Computed values

crystal & space group & method & mobility of electrons from a full-matrix-element calculation [cm²/(V s)] \\
\hline
SrHfN2 & P4/nmm & full matrix elements in PBEsol, on HSE06's bands & 80 \\